First-principles data

InZn2Pd2 (P4/mbm); r2SCAN; DOS at EF 0.33 per eV per atom
Ca4Ag3Bi8 (P-4m2); r2SCAN+rVV10; DOS at EF 0.54 per eV per atom
AlV6Sb (Amm2); r2SCAN; DOS at EF 0.50 per eV per atom
Zn5Pt2Ti4 (P2/m); r2SCAN; DOS at EF 0.50 per eV per atom
Ba3In2Ga2 (C2/m); r2SCAN; DOS at EF 0.53 per eV per atom
Zn5Au (Cm); r2SCAN; DOS at EF 0.18 per eV per atom
Co2Cs3Cl8 (R-3m); r2SCAN+U+rVV10; DOS at EF 0.64 per eV per atom
Ga3Au6Sr2 (R-3c); r2SCAN; DOS at EF 0.28 per eV per atom
Sn3Pd4Ca4 (C2/c); r2SCAN; DOS at EF 0.37 per eV per atom
Sc3Au4Ge2Si2 (Immm); r2SCAN; DOS at EF 0.21 per eV per atom
Cr3VTa2 (R-3m); r2SCAN; DOS at EF 0.56 per eV per atom
PdAgSn2 (P-3m1); r2SCAN; DOS at EF 0.34 per eV per atom